Calculated properties

According to DFT (r2SCAN), tetragonal LuBiO$_{4}$ (I4$_{1}$/a) has a main component V$_{zz}$ of the EFG tensor at Lu of 2.20 ×10²¹ V/m², an electric field gradient asymmetry η at the lutetium nucleus of 0.00, a magnitude of the Lu quadrupole coupling constant of 185 MHz, a highest zero-field quadrupole resonance frequency of the Lu nuclei of 39.7 MHz, a main component V$_{zz}$ of the EFG tensor at Bi of 19.0 ×10²¹ V/m² and an electric field gradient asymmetry η at the bismuth nucleus of 0.00.

According to DFT (r2SCAN), tetragonal Ca$_{2}$Mg$_{5}$P$_{3}$N$_{2}$ (I4/mmm) has a density of electronic states at ε$_{F}$ of 0.34 per eV per atom.